Computed values

When Ce1 Ni9 Si4 in I4/mcm, no. 140 is calculated with r2SCAN, the unit cell volume (Z = 4) is 680.4 Å³.

We ran optB88-vdW on Ag1 As1 In2 Se2 in I-4m2, no. 119 and found that its unit cell volume (Z = 2) is 347.1 Å³.

When Ce1 Ni1 Sn1 in P6_3/mmc, no. 194 is calculated with PET-OMat-S (machine-learned potential), the unit cell volume (Z = 2) is 132.4 Å³.

We ran PBEsol on Hf1 Mg2 O6 Ti1 in R3, no. 146 and found that its unit cell volume (hexagonal axes) is 641.1 Å³ and its number of formula units Z is 6.